Simulation summary

Formula	Functional	Remark	Result
Ag2SiO3(001) [P2_12_12_1] on top of NaMgAs(001) [P4/nmm]	r²SCAN+rVV10	-	interface separation energy 1.16 J/m2; shortest nearest-neighbor distance across the interface 2.13 angstrom; interface dipole (ID) 1.08 eV
Cmcm BaPd(010) on I4/mcm Zr2Si(101)	r²SCAN+rVV10	-	interface separation energy 1.35 J/m2; shortest nearest-neighbor distance across the interface 2.48 angstrom; work function difference (BaPd minus Zr2Si) -1.32 eV
Pd3B(001) [Pnma] on top of TaB(111) [Cmcm]	r²SCAN+rVV10	-	interface separation energy 4.18 J/m2; shortest nearest-neighbor distance across the interface 1.86 angstrom; work function difference (Pd3B minus TaB) 0.621 eV
Mo3Al2C(110) [P4_132] on top of CdS(110) [F-43m]	r²SCAN+rVV10	this method failed a lab check: work of separation	interface separation energy 1.60 J/m2
NiCl2(0001) [R-3m] on top of InGaO3(0001) [P6_3/mmc]	r²SCAN+rVV10	-	interface separation energy 0.209 J/m2; shortest nearest-neighbor distance across the interface 3.27 angstrom; interface dipole (ID) -0.117 eV
Mo3Te4(10-11) [R-3] on top of ScAlN2(010) [Pmc2_1] [wurtzite (10-10)]	r²SCAN+rVV10	this method failed a lab check: work of separation	interface separation energy 1.20 J/m2
Bi2Te2S(0001) [R-3m] on top of HfO2(101) [P4_2/nmc]	r²SCAN+rVV10	-	interface separation energy 0.321 J/m2; shortest nearest-neighbor distance across the interface 3.23 angstrom; interface dipole (ID) -0.210 eV
Rh(110) [Fm-3m] on top of Cu3Au(110) [Pm-3m], fit 3	r²SCAN+rVV10	-	interface separation energy 4.85 J/m2; shortest nearest-neighbor distance across the interface 2.57 angstrom; work function difference (Rh minus Cu3Au) 0.151 eV
I4/mmm Ba2SnO4(001) on Fd-3m Ge(110), fit 3	r²SCAN+rVV10	-	interface separation energy 0.687 J/m2; shortest nearest-neighbor distance across the interface 1.82 angstrom; interface dipole (ID) -2.49 eV
SrMg(100) [Pm-3m] on top of Ni(111) [Fm-3m], fit 3	r²SCAN+rVV10	-	interface separation energy 2.52 J/m2; shortest nearest-neighbor distance across the interface 2.42 angstrom; work function difference (SrMg minus Ni) -1.56 eV
Ni3S2(10-11) [R32] on top of CaSe(100) [Fm-3m]	r²SCAN+rVV10	this method failed a lab check: work of separation	interface separation energy 1.21 J/m2
SrF2(110) [Fm-3m] on top of BaTiO3(110) [P4mm], fit 3	r²SCAN+rVV10	-	interface separation energy 1.05 J/m2; shortest nearest-neighbor distance across the interface 2.08 angstrom; interface dipole (ID) -1.72 eV
SnSe(100) [Pnma] on top of OsAl2(110) [I4/mmm]	r²SCAN+rVV10	-	interface separation energy 1.44 J/m2; shortest nearest-neighbor distance across the interface 2.47 angstrom; interface dipole (ID) -0.63 eV
HoAs(100) [Fm-3m] on top of ZrTe2(0001) [P-3m1]	r²SCAN+rVV10	-	interface separation energy 0.49 J/m2; shortest nearest-neighbor distance across the interface 3.29 angstrom; work function difference (HoAs minus ZrTe2) -1.02 eV
BaO(100) [Fm-3m] on top of Ba3GeO(010) [Pnma]	r²SCAN+rVV10	-	interface separation energy 0.639 J/m2; shortest nearest-neighbor distance across the interface 2.56 angstrom
Cu(111) on Si-ended Ti3SiC2(0001) (312 MAX structure)	r²SCAN+rVV10	-	work of interfacial separation per unit area 3.37 J/m2; work of adhesion (capped at twice the metal surface energy) 3.37 J/m2; wetting angle θ 35 °; interfacial distance 1.93 angstrom
R-3 MgTiO3(0001) on F-43m GaSb(111)A	r²SCAN+rVV10	-	interface separation energy 0.871 J/m2; shortest nearest-neighbor distance across the interface 2.07 angstrom; interface dipole (ID) -2.06 eV
Mo2C(101) covered by Fe(110)	r²SCAN+rVV10	-	work of interfacial separation per unit area 4.36 J/m2; work of adhesion (capped at twice the metal surface energy) 4.36 J/m2; wetting angle θ 57.7 °; interfacial distance 1.52 angstrom
R-3m GeSb2Te4(0001) on Fm-3m PbS(111)	r²SCAN+rVV10	-	interface separation energy 0.32 J/m2; shortest nearest-neighbor distance across the interface 3.50 angstrom
AlInAs2(100) [P-4m2] [zincblende (110)] on top of AgInS2(110) [I-42d], fit 2	r²SCAN+rVV10	-	interface separation work (W_sep) 1.54 J/m2; distance between the closest film and substrate atoms 2.28 angstrom; interfacial dipole step Δ_dip -0.06 eV
HgI2(001) [P4_2/nmc] on top of NdBO3(101) [Pnma]	r²SCAN+rVV10	-	interface separation energy 0.248 J/m2; shortest nearest-neighbor distance across the interface 3.03 angstrom; interface dipole (ID) -0.119 eV
TiAl3(101) [I4/mmm] on top of CdTe(110) [F-43m]	r²SCAN+rVV10	this method failed a lab check: work of separation	interface separation energy 1.47 J/m2
R-3 ZnPtF6(01-12) on P21/m ZrS3(001)	r²SCAN+rVV10	-	interface separation energy 0.20 J/m2; shortest nearest-neighbor distance across the interface 2.80 angstrom; interface dipole (ID) 0.32 eV
I4/mcm Ta2Si(101) on P21/c HfO2(111)	r²SCAN+rVV10	this method failed a lab check: work of separation	interface separation energy 2.03 J/m2
TiRu(110) [Pm-3m] on top of Sc2Te3(001) [Fddd]	r²SCAN+rVV10	this method failed a lab check: work of separation	interface separation energy 1.93 J/m2
Co2B(101) [I4/mcm] on top of KO(110) [Cmce]	r²SCAN+rVV10	this method failed a lab check: work of separation	interface separation energy 1.22 J/m2
Li2ZrF6(10-11) [P-31m] on top of BiVO4(11-1) [C2/c], fit 2	r²SCAN+rVV10	-	interface separation energy 0.605 J/m2; shortest nearest-neighbor distance across the interface 2.17 angstrom; interface dipole (ID) 2.09 eV
Na(110) on CaTiO3(001) (orthorhombic perovskite structure)	r²SCAN+rVV10	this method failed a lab check: a work of adhesion's change between two substrates	work of interfacial separation per unit area 0.70 J/m2; work of adhesion (capped at twice the metal surface energy) 0.53 J/m2; wetting angle θ 0 °
Rb2TeCl6(100) [Fm-3m] on top of TaON(100) [P2_1/c]	r²SCAN+rVV10	-	interface separation energy 0.384 J/m2; shortest nearest-neighbor distance across the interface 2.66 angstrom; interface dipole (ID) -2.30 eV
Ag(111) [Fm-3m] on top of Nb5Ge3(110) [I4/mcm], fit 2	r²SCAN+rVV10	-	interface separation energy 2.60 J/m2; shortest nearest-neighbor distance across the interface 2.76 angstrom; work function difference (Ag minus Nb5Ge3) 0.542 eV
SrAgP(10-12) [P6_3/mmc] on top of LaYO3(100) [Pnma]	r²SCAN+rVV10	-	interface separation energy 1.34 J/m2; shortest nearest-neighbor distance across the interface 2.35 angstrom; interface dipole (ID) 0.0149 eV
P4/nmm ZrS(001) on Fm-3m SrO(100)	r²SCAN+rVV10	this method failed a lab check: work of separation	interface separation energy 0.806 J/m2